Calculated properties

Formula & Space group & System & Method & r2SCAN+U BTE mode-averaged phonon linewidth normalized by frequency at 300 K [%] & Proportion of κ$_{lat}$ due to intermode phonon tunnelling at 300 K (Boltzmann transport, r²SCAN+U) [%] \\
\hline
InMoO$_3$ & R3c & temperature: 300 & Boltzmann equation in r2SCAN+U & 1.23 & 1.36 \\